Calculated properties

compound	symmetry	case	functional	result	observed
ZnPt(CN)4	P-42m	-	DFT (r2SCAN)	static dielectric constant 4	-
MoSeTe	Pmn2₁	freestanding sheet, layer number N = 1	PET-MAD-S 1.6+D3(BJ) (machine-learned potential)	cleavage energy 0.3 J/m²	-
AgFeO2	I-42d	-	r2SCAN+U	calculated density 5.86 g/cm³; energy above the lowest-energy combination of other phases 83 meV per atom	AgFeO2 (delafossite, R-3m): density = 6.39 g/cm³ (single crystal, Berman balance in toluene)
In₄NaPd	Pmma	-	a learned potential, Reuss's bound at 300 K, on a structure that the potential relaxed and DFT didn't	Reuss bulk modulus at 300 K from a machine-learning interatomic potential 46.7 GPa	-